DFT results

Crystal  Symmetry  Case  Method  Remark  Result
tetragonal Y2IrPt3Si4  No. 115  -  r²SCAN  -  R(450 nm) 44 %; R(550 nm) 42 %; R(633 nm) 47 %; R(650 nm) 48 %
tetragonal RaBe2As2  No. 139  -  r²SCAN  -  electron mass m* in the basal (ab) plane 0.36 m₀; m_e*[001] 2.1 m₀
trigonal CsCrGe2Cl8  No. 147  -  r2SCAN+U+rVV10  -  electric field gradient V_zz at Cs -4.31 ×10²¹ V/m²; (V_xx − V_yy)/V_zz at the Cs site 0.00; magnitude of the Cs quadrupole coupling constant 0.357 MHz; highest pure quadrupole resonance frequency of cesium 0.077 MHz; electric field gradient V_zz at Cr -0.125 ×10²¹ V/m²; (V_xx − V_yy)/V_zz at the Cr site 0.00
cubic In2O3(100)/trigonal SiO2(01-11) stack  -  -  r2SCAN+rVV10  -  smallest cross-interface atomic separation 1.58 Å
monoclinic Ca3La2PuN6  No. 12  -  r²SCAN  -  distance to the convex hull 40 meV/atom; atomisation energy per atom 5.16 eV/atom; mass per unit volume 6.23 g/cm³; SOC-corrected formation energy -1.351 eV/atom
anatase TiO2  I41/amd  Ti vacancy  HSE06  further charges may be stable  E(4+/3+) - E_VBM 0.49 eV; E_CBM - E(4+/3+) 3.18 eV; E(3+/0) - E_VBM 1.27 eV; E_CBM - E(3+/0) 2.39 eV; E(0/4-) - E_VBM 1.82 eV; E_CBM - E(0/4-) 1.85 eV
orthorhombic MoNiGe  No. 62  -  r²SCAN  -  ω_p 1.87 eV; v_F,rms 2.04 ×10⁵ m/s; ρ_0 × λ 31.5 ×10⁻¹⁶ Ω m²; lowest Drude plasma frequency 1.50 eV; max. plasma freq. 2.15 eV; ρ × λ (best axis) 23.8 ×10⁻¹⁶ Ω m²
Ag2MgInF7  Imma  holes  r2SCAN + SOC  The holes are so heavy that they may hop rather than move in bands, which the calculation assumes  Seebeck coefficient α for a doping density of 1e+18/cm³ at 600 K 860 uV/K; Seebeck coefficient α for a doping density of 1e+19/cm³ at 600 K 661 uV/K; Seebeck coefficient α for a doping density of 1e+20/cm³ at 600 K 463 uV/K; Seebeck coefficient α for a doping density of 1e+21/cm³ at 600 K 261 uV/K
Ag3AsS4  Pmn21  -  HSE06  -  calculated minimum direct band gap 1.57 eV; calculated energy gap including spin-orbit interaction 1.56 eV
orthorhombic VWB2  No. 26  -  r²SCAN  -  ε_2^inter(3 eV) 14; ε_2^inter(5 eV) 11
Y2Ru3Ga4  Fmmm  -  r²SCAN  -  density of states at the Fermi energy 0.56 per eV per atom
CaHBr  P4/nmm  electrons  r2SCAN + SOC  -  Seebeck coefficient α for a doping density of 1e+18/cm³ at 900 K -673 uV/K; Seebeck coefficient α for a doping density of 1e+19/cm³ at 900 K -476 uV/K; Seebeck coefficient α for a doping density of 1e+20/cm³ at 900 K -286 uV/K; Seebeck coefficient α for a doping density of 1e+21/cm³ at 900 K -137 uV/K